DFT results

1. KAsP2O8 (P-3): r2SCAN average Bader charge of K 0.91 e, average Bader charge of As 3.06 e, average Bader charge of P 3.88 e, average Bader charge of O -1.47 e
2. Mn3Cr(PO4)4 (Pm): HSE06 ε_inf 3.54, refractive index 1.88, birefringence δ 0.130, below-gap reflectance 0.094, electronic polarizability volume 29.5 Å³ per formula unit
3. CsNiPaSe3 (P21/m): r2SCAN+rVV10 mean atoms-in-molecules (AIM) basin volume for Cs 36.6 Å^3, mean atoms-in-molecules (AIM) basin volume for Ni 14.1 Å^3, mean atoms-in-molecules (AIM) basin volume for Pa 20.2 Å^3, mean atoms-in-molecules (AIM) basin volume for Se 32.7 Å^3
4. SrMnPuO6 (P-31c): r2SCAN magnetic moment at the Mn site 2.44 μB, magnetic moment at the Pu site 2.09 μB
5. YSc2AlC (P4/mmm), lutetium substitutional on yttrium, 1-in-8 replacement: optB88-vdW (remark: doubtful: the average over energy may be far from the value at the Fermi level itself, and can even change the other way) density of electronic states g(E) within roughly 0.4 eV on either side of the Fermi level 0.428 states/eV per atom
6. Zr2Rh5AlB2 (P4/mbm): r2SCAN reflection dip wavelength λ_dip 460 nm, R_min at the reflectivity dip 43 %
7. ScMg2HfPd4 (R-3m): r2SCAN average Bader charge of Sc 1.63 e, average Bader charge of Mg 1.57 e, average Bader charge of Hf 1.71 e, average Bader charge of Pd -1.62 e
8. Pb(OH)At (Pnma): r2SCAN calculated energy gap 2.55 eV
9. CaMgCdP2 (P3m1): r2SCAN hydrogenic donor ionization energy E_D 39.9 meV, effective donor Bohr radius a_D 10.7 Å, static permittivity ε_s in the screened Coulomb potential of a point charge 15.6
10. Mg2Pt5Si (Pbam): r2SCAN calculated energy gap 0.00 eV
11. Pt8Ga2Sn (C2/m): r2SCAN mean atomic volume 15.7 Å³/atom
12. Fe3Sn2Ge (P6/mmm): r2SCAN calculated band gap with SOC 0.00 eV
13. Ba(OH)I·4H2O (P-1): r2SCAN+rVV10 electron occupation of the 5p subshell per barium atom 6.0, barycentre of the filled part of the Ba 5p band referenced to the valence band edge E_v -10.94 eV, electron occupation of the 2p subshell per oxygen atom 5.1, barycentre of the filled part of the O 2p band referenced to the valence band edge E_v -4.26 eV, electron occupation of the 1s subshell per hydrogen atom 0.4, barycentre of the filled part of the H 1s band referenced to the valence band edge E_v -7.23 eV
14. ordered K2.5Na0.5CeS3O12 (C2/m): r2SCAN+U absolute difference between majority- and minority-spin VBM energies 2.09 eV, opposite-spin CBM relative to the overall CBM 0.89 eV
15. β-gallium(II) sulfide (P6_3/mmc): r2SCAN+rVV10 density of states effective mass for electrons 2.4 mₑ, N_c at 300 K 9.2e+19 cm^-3, energy difference between the first and second conduction bands 0.00 eV, m_h* 0.53 mₑ, valence band DOS mass 1.1 mₑ, effective valence band density of states (300 K) 3.1e+19 cm^-3
16. NiAl2 (C2/m), biaxially strained by +0.75% in the (100) plane: PBEsol mean atomic volume 13.5 Å³/atom
17. Y2AuZn (P4/mmm): r2SCAN reflectance at 450 nm 42 %, reflectance at 550 nm 45 %, reflectance at 633 nm 51 %, reflectance at 650 nm 53 %
18. CuGaTeSe (Cc): PET-OMAD-S (machine-learned potential) enthalpy of formation -0.33 eV/atom
19. BaNb(BO3)2 (R-3): r2SCAN stiffness matrix element C15 -12.1 GPa
20. CaBi2S4 (R-3m), nanosheet, layer count 2: PBEsol+D3 surface ionization potential 6.22 eV
21. MnRhNiAl (Pmmm), on the lattice of MnRhNiGa: HSE06 net magnetization 1.21 μB/atom
22. Ca2Zn7F18 (P-1): r2SCAN energy separation ΔE to the next valence band 0.02 eV
23. Ca2Mo3O8 (P6_3mc), evaluated at temperature T = 600 K: r2SCAN+U cutoff frequency for 50% of the phonon heat transport in 100 nm grains 67 1/cm, cutoff frequency for 90% of the phonon heat transport in 100 nm grains 218 1/cm
24. NbW3Mo6 (P2_1/m): r2SCAN 4d-projected local density of states at the Fermi level per eV per niobium atom 0.34, 5d-projected local density of states at the Fermi level per eV per tungsten atom 0.31, 4d-projected local density of states at the Fermi level per eV per molybdenum atom 0.51